1. Bi4Pb7Se13 in C2/m: HSE E_form -0.52 eV atom⁻¹